Simulation summary

| Compound | Space group | Case | Theory | Calculated minimum vertical band gap [eV] | experimental value |
|---|---|---|---|---|---|
| VKOBr3Cl | P1, triclinic | (001)-plane biaxial strain: +0.75% | GGA-PBEsol | 0.864 | - |
| InGaO3 | R32 | - | vdW-DF | 2.040 | InGaO3 (β-Ga2O3 type, C2/m): band gap = 3.3 eV (approximate) |